IrSi2 (Pnnm) was studied in DFT-PBEsol, where its bulk elastic modulus equals 185 GPa.

Cs3Fe2S4 (Pnma) was studied in r²SCAN+rVV10, where its hole effective mass along the b axis equals 10 mₑ and its a-axis hole effective mass equals 34 mₑ.

HfSeH2 (R3m) was studied in DFT-r2SCAN, where its average volume per atom equals 12 Å³/atom.

An As-on-S substitution (As_S) in BS2 (P21/c) (Wyckoff 4e, x = 0.39, y = 0.74, z = 0.78) was studied in r²SCAN+rVV10 with HSE06 band edges, where its donor level (0/1+) above Ev equals 0.53 eV, its donor level (0/1+) below Ec equals 2.74 eV, its acceptor level (1-/0) above Ev equals 2.14 eV and its acceptor level (1-/0) below Ec equals 1.13 eV.

VPd2Pt8 (C2/m) was studied in DFT-r2SCAN, where its μ0M equals 0.002 T and its electron spin polarisation at εF equals -12 %.

HfSn3O8 (P2/m) was studied in GAM, where its E_form equals -1.9 eV per atom.

Within DFT-r2SCAN, Y2Co2O7(111) surface (Fd-3m) (remark: may be polar) is found to have a γ_surf of 1.2 J m-2.

AgCu3Ta4O12 (Im-3) was studied in DFT-r2SCAN, where its convex hull distance ΔE_hull equals 93 meV per atom, its atomization energy per atom equals 6.25 eV per atom, its ρ equals 9.10 g cm⁻³ and its formation energy with SOC equals -2.220 eV per atom.

Within DFT-r2SCAN, Pb5SnS4Se2 (P-3m1) is found to have a minimum optical phonon frequency ω_min at the Γ point (imaginary modes negative) of -49.40 1/cm.

K2PuO4(O2) (C2/m) was studied in DFT-r2SCAN, where its conduction-band effective mass equals 34.00 mₑ.

SrMg2Ag9 (R-3m) was studied in DFT-r2SCAN, where its spectral width of the indefinite-permittivity range equals 0.00 eV and its avg. Im ε_inter for λ from 800 to 2500 nm equals 41.

Within DFT-r2SCAN, Sr3Ti2O5F4 (I4/mmm) is found to have a band-gap shift per unit pressure of 17.1 meV/GPa, a calculated hydrostatic deformation potential of the gap (dE_g/dlnV) of -1.94 eV, a calculated dE_g^dir/d ln V of -1.63 eV and a B of 113 GPa.

Ta2Mo(110) surface (I4/mmm) was studied in DFT-r2SCAN, where its γ_surf equals 2.7 J m-2.

Within DFT-PBEsol, Sc3LiIn3Si2 (P-62m) is found to have an E_form of -0.5 eV per atom.

Within DFT-r2SCAN, Cs2Zn(N3)4 (Pca21) is found to have an average partial charge on cesium by Bader partitioning of 0.90 e, an average partial charge on zinc by Bader partitioning of 1.30 e and an average partial charge on nitrogen by Bader partitioning of -0.26 e.

Within r²SCAN with HSE06 band edges, a Lu interstitial (Lu_i) in fergusonite LuNbO4 (C2/c) is found to have an unpaired electron number in the q = -3 state of 0.00.

Within DFT-PBEsol, ordered Ba0.8Sr0.2Te (R-3m) is found to have a conduction-band effective mass of 0.35 mₑ.

Sr2PtAl (R3m) was studied in WC, where its minimum optical phonon frequency ω_min at the Γ point (imaginary modes negative) equals 73.15 1/cm.

Ca8ZnAl2 (C2/m) was studied in DFT-r2SCAN, where its bulk elastic modulus equals 26 GPa.

SrZnSbBr (R-3m) was studied in r²SCAN+rVV10, where its conduction-band effective mass equals 0.10 mₑ.

KMo2O2F9 (P2/c) was studied in r²SCAN+rVV10, where its convex hull distance ΔE_hull equals 0.0 meV per atom, its atomization energy per atom equals 4.68 eV per atom and its ρ equals 3.75 g cm⁻³.

Within HISS, TiNiGe2(100) surface (P4/nmm) (slab thickness = 11.0 Å) is found to have an average DOS within approximately ±0.2 eV of the Fermi level of 0.418 states/eV per atom.

TiBi2(101) surface (I4/mcm) (slab thickness = 4.5 Å) was studied in optB86b-vdW, where its average DOS within approximately ±0.2 eV of the Fermi level equals 0.790 states/eV per atom.

Within DFT-HSE06, Li3TaO4 (C2/m) is found to have a high-frequency dielectric constant of 3.57, an optical refractive index of 1.89, a refractive index anisotropy (Δn) of 0.258, a reflectivity below the band gap of 0.095 and an electronic polarizability αe of 8.22 Å³ per formula unit.

Within r²SCAN+rVV10, amorphous Sn0.52Zn0.35W0.13O1.78 (remark: a learned potential made the glass) is found to have a 300 K min. thermal conductivity (Cahill-Pohl) of 0.91 W/mK, a Cahill minimum lattice thermal conductivity κ_min at high temperature of 1.0 W/mK, a longitudinal sound velocity vl of 4.76 km/s and a transverse sound velocity of 2.47 km/s.

SrCa2Mg2Ga2 (R-3m) was studied in DFT-r2SCAN, where its absolute value of the nuclear quadrupole coupling constant of calcium equals 0.135 MHz, its highest Ca NQR frequency equals 0.029 MHz, its electric field gradient Vzz at Mg equals 2.75 ×10²¹ V/m², its Mg quadrupolar asymmetry parameter ηQ equals 0.00, its absolute value of the nuclear quadrupole coupling constant of magnesium equals 13.2 MHz and its highest Mg NQR frequency equals 3.97 MHz.

Within DFT-r2SCAN, SrIr3O6 (C2/m) is found to have a bulk elastic modulus of 108 GPa.

Within DFT-r2SCAN, YSc4O(021) surface (Cmcm) (Sc-terminated, with Sc and ScO beneath) is found to have an isotropic part of the surface stress tensor (positive for tension) of 1.0 N/m.

NbNi12Zn3 (P4/mmm) was studied in DFT-r2SCAN, where its resistivity–mean free path product along the worst axis equals 32.0 ×10⁻¹⁶ Ω m² and its transport spin polarization equals 19 %.

Ga3S4 (Fd-3m) (spin-orbit: if heavy) was studied in r²SCAN with the coupling to phonons, where its Sommerfeld coefficient γ (r2SCAN, SOC-corrected where applicable) equals 6.12 mJ/(mol K²).

Within Eliashberg theory (on r²SCAN's linear response, with PBEsol's spin-orbit correction), Hf2Al3 (Fdd2) is found to have a Sommerfeld coefficient γ (r2SCAN, SOC-corrected where applicable) of 7.25 mJ/(mol K²), a superconducting transition temperature from anisotropic Eliashberg theory in r2SCAN, including any correction for spin-orbit coupling of 0.0 K, a total EPC strength of 0.33, an isotropic Eliashberg Tc of 0.0 K, a r2SCAN λ⟨ω²⟩ with spin-orbit correction where applied of 168 meV² and a logarithmic average phonon frequency ω_log in r2SCAN, including any spin-orbit correction of 15.8 meV.

HgTe (F-43m) (-2.4% (001) biaxial strain) was studied in Stillinger-Weber (force field), where its minimum optical phonon frequency ω_min at the Γ point (imaginary modes negative) equals 172.0 1/cm.